KCuZrSe3 (Cmcm, no. 63) by r2SCAN -> cell volume (24 atoms) 584.2 Å³, volume per atom 24.34 Å³